Simulation summary

r2SCAN+U predicts that CaMg6NiO8 (#123) has an isochoric molar heat capacity at 50 K of 13 J/(mol K), an isochoric molar heat capacity at 100 K of 90 J/(mol K), an isochoric molar heat capacity at 200 K of 237 J/(mol K), an isochoric molar heat capacity at 298 K of 307 J/(mol K), an isochoric molar heat capacity at 600 K of 373 J/(mol K) and an isochoric molar heat capacity at 1000 K of 389 J/(mol K).
r2SCAN+rVV10 predicts that Bi3AsTe2 (#15) has an energy above the ground-state hull of 121 meV per atom, an E_coh of 2.67 eV atom⁻¹, a DOS at the Fermi level of 0.47 per eV per atom, a γ_band of 6.66 mJ/(mol K²), a crystallographic density Dx of 8.60 g/cm^3 and a SOC-corrected formation energy of -0.038 eV atom⁻¹.
r2SCAN predicts that Fe8Al (#139) has an energy above the ground-state hull of 28 meV per atom, an E_coh of 4.61 eV atom⁻¹, a DOS at the Fermi level of 0.62 per eV per atom, a γ_band of 13.05 mJ/(mol K²) and a crystallographic density Dx of 7.32 g/cm^3.
r2SCAN gives ScCo6Ge6 (#44) an energy above the ground-state hull of 33 meV per atom, an E_coh of 4.49 eV atom⁻¹, a DOS at the Fermi level of 0.31 per eV per atom, a γ_band of 9.5 mJ/(mol K²) and a crystallographic density Dx of 8.28 g/cm^3.